HSE06 gives rhombohedral Lu2N [R-3m, No. 166] a theoretical band gap of 0.00 eV.

HSE06 gives tetragonal Ta2TiO6 [P4_2/mnm, No. 136] a theoretical band gap of 0.94 eV.

r²SCAN predicts that tetragonal Ti2Zr3Mg [P4/mmm, No. 123] has a theoretical band gap of 0.00 eV.

DD-RSH-CAM with spin-orbit coupling predicts that tetragonal indium monoxide [I4/mmm, No. 139] has a theoretical band gap of 2.34 eV.

Experiment gives unstrained BAs (cubic, F-43m) a band gap of 1.81 eV. HSE06 gives cubic boron arsenide (under uniaxial strain of +3% in the [001] direction, other dimensions fixed) a theoretical band gap of 1.62 eV.

HSE06 gives trigonal SnTe8 [P3_121, No. 152] a theoretical band gap of 0.00 eV.

HSE06 predicts that tetragonal Hf3Ba4O10 [I4/mmm, No. 139] (shear strain of +1.5% between the [100] and [001] directions) has a theoretical band gap of 5.17 eV.

optB88-vdW predicts that orthorhombic InRbCsBr5 [Pmmm, No. 47] has a theoretical band gap of 1.36 eV.

In the lab, ZnFe2O4 (phase not stated) shows an optical gap of 1.9 eV (absorption edge at 653 nm). HSE06 gives ZnFe2O4 [R3m] a theoretical band gap of 2.72 eV.

HSE06 gives monoclinic UCu2Li2S4 [C2/m, No. 12] a theoretical band gap of 1.73 eV.

rev-vdW-DF2 gives monoclinic ordered TaTe1.75S0.25 [Pm, No. 6] (+4.5% (001) biaxial strain, out-of-plane dimension fixed) a theoretical band gap of 0.00 eV.

HSEsol gives the tetragonal Cu4MgP2 (001) surface [P4_2/mnm, No. 136] (slab thickness = 9.3 Å) a theoretical band gap of 0.00 eV.

MN15 predicts that tetragonal ordered HfSi0.5Ge0.5O4 [I-4m2, No. 119] has a theoretical band gap of 8.82 eV.

r²SCAN+U gives Li2TlCrF6 [C2/c] a theoretical band gap of 3.82 eV.

HSE06 predicts that orthorhombic C8H13NO5S [Cmc2_1, No. 36] has a theoretical band gap of 4.88 eV.

HSE06 predicts that cubic Pd3La3Te4 [I-43d, No. 220] has a theoretical band gap of 0.00 eV.

AM05 gives Ti4Ir [I4/m] a theoretical band gap of 0.00 eV.

PBE0 predicts that tetragonal Al2GaAs3 [I-4m2, No. 119] (remark: doubtful: the k-mesh, or the interpolation on it, may be too coarse) has a theoretical band gap of 2.68 eV.

HSE06 predicts that La3AlSe6 [Cmc21] has a theoretical band gap of 2.60 eV.

r²SCAN predicts that monoclinic IrAg2F7 [C2/c, No. 15] has a theoretical band gap of 1.18 eV.

HISS predicts that a slab model of the (010) surface of Ru2MoNb3 (film thickness ~13 Å, {110}-oriented with respect to the parent cubic axes, Rh in place of the outermost Ru) has a theoretical band gap of 0.00 eV.

LDA predicts that monoclinic C6H8N2 [P2_1/c, No. 14] (at a pressure of 6 GPa) has a theoretical band gap of 1.91 eV.

HSE06 gives monoclinic Fe2Mn2Cd3Li5Rb7Se14 [Cm, No. 8] a theoretical band gap of 1.87 eV.

MVS predicts that tetragonal Li2BaSe2 [I4/mmm, No. 139] has a theoretical band gap of 2.35 eV.